Calculated properties

hexagonal La2O3, La vacancy hopping, q = -3 by RPA+ on r²SCAN's orbitals (remark: not checked against measurements) → migration barrier for the second-shortest hop (3.85 Å) 1.70 eV
Hf3TiN4 (Pm-3m) by r²SCAN → average Bader charge of Hf 2.09 e, average Bader charge of Ti 1.68 e, average Bader charge of N -1.99 e
Rb3La3PuSe8 (R-3m) by r²SCAN+rVV10 → magnitude of CQ(La) 30.3 MHz, maximum lanthanum nuclear quadrupole resonance (NQR) frequency 6.45 MHz
DyNiB4 (I4/mmm) by r²SCAN → percent expansion of the a axis for 1% volume expansion 0.35, percentage change in lattice constant c for a volume change of 1% 0.31
K3AcU2Te6 (C2/m) by r²SCAN+rVV10 → m(U) 2.84 μB
Cs2Sn3Sb2S10 (P2_1/c) by r²SCAN+rVV10 → Sb a-axis RMS displacement at 298 K 0.124 angstrom, Sb rms displacement from equilibrium along b, ⟨u_b²⟩^(1/2), at 298 K 0.146 angstrom, 298 K rms displacement ⟨u_c²⟩^(1/2) of antimony atoms 0.127 angstrom, S a-axis RMS displacement at 298 K 0.149 angstrom, S rms displacement from equilibrium along b, ⟨u_b²⟩^(1/2), at 298 K 0.138 angstrom, 298 K rms displacement ⟨u_c²⟩^(1/2) of sulfur atoms 0.130 angstrom
Nb3InBi5 (P6/mmm) by r²SCAN+rVV10 → EF-referenced center of mass of the occupied Bi 6s partial DOS -11.17 eV, occupation n_6p per Bi atom 3.2, EF-referenced center of mass of the occupied Bi 6p partial DOS -2.94 eV
Ag2NiSnF8 (P2/m) by r²SCAN+U → electric field gradient Vzz at Sn 7.82 ×10²¹ V/m², Sn-site field-gradient asymmetry parameter 0.27